First-principles data

Br1 Ca2 Cl1 F2 in P4mm, at 300 K by r2SCAN+rVV10 -> third-order anharmonic force in classically sampled thermal configurations as a percent of the harmonic force 17, percent of heat-carrying phonon scattering due to four-phonon processes 9, Wigner coherence term as a percentage of total κ_L 6
C12H2AgBr2N4 in P-1, hole-type charge carriers by HSE06 with spin–orbit coupling -> absolute Seebeck coefficient S(T = 300 K) at doping level N = 1e+18 cm⁻³ 643 uV/K, absolute Seebeck coefficient S(T = 300 K) at doping level N = 1e+19 cm⁻³ 445 uV/K, absolute Seebeck coefficient S(T = 300 K) at doping level N = 1e+20 cm⁻³ 250 uV/K, absolute Seebeck coefficient S(T = 300 K) at doping level N = 1e+21 cm⁻³ 64 uV/K
ordered Cs0.2K0.8Br in Immm by r2SCAN with spin–orbit coupling -> spin splitting of the valence band 0.00 meV, linear-in-k valence-band spin-splitting parameter 0.00 eV Å, spin-splitting energy ΔE (CB) 0.00 meV, k-linear conduction-band spin-splitting coefficient 0.00 eV Å
TiN(100)/GaS(0001) stack by r2SCAN+rVV10 (remark: this method failed a lab check: work of separation) -> ideal work of separation 0.647 J/m^2
CaNi3O4 in Pm-3n by OFR2 -> electronic density of states near the Fermi level (within about 0.4 eV) 0.329 states/eV per atom
Ba1 Cd1 Sb2 in P4/nmm by optB88-vdW -> heat of formation -0.65 eV atom⁻¹
Al3 Cu1 Pd2 in P-3m1 by r2SCAN meta-GGA -> Pd–Al nearest-neighbor distance 2.59 Å, Cu–Al nearest-neighbor distance 2.61 Å
Br1 I1 O1 Rb4 in Cmcm by r2SCAN+rVV10 -> atomic volume 37.2 Å³ per atom
Fe2 Si2 Th1 in I4/mmm by r2SCAN meta-GGA -> optical reflectivity R at 450 nm 46 %, optical reflectivity R at 550 nm 48 %, optical reflectivity R at 633 nm 50 %, optical reflectivity R at 650 nm 51 %
Co1 La2 Sb1 Zn1 in P4/mmm by r2SCAN+rVV10 -> ħω_p 2.76 eV, rms Fermi velocity ⟨v_F²⟩^(1/2) 4.74 ×10⁵ m/s, bulk resistivity × electron mean free path 33.0 ×10⁻¹⁶ Ω m², ω_p,min 2.67 eV, highest plasma frequency ω_p in any direction 2.80 eV, figure of merit ρλ along the optimal transport axis 31.3 ×10⁻¹⁶ Ω m²
Ag2 Er1 Se4 Tb1 in Cmm2, selenium monovacancy (V_Se), site 4e at 0 0.3 0.28 by DD-RSH-CAM (remark: further charges may be stable; 4f levels left out) -> (0/2+) CTL above the VBM 0.97 eV, (0/2+) CTL below the CBM 1.09 eV
orthorhombic indium molybdate by HSE06 hybrid DFT -> atomic volume 18.8 Å³ per atom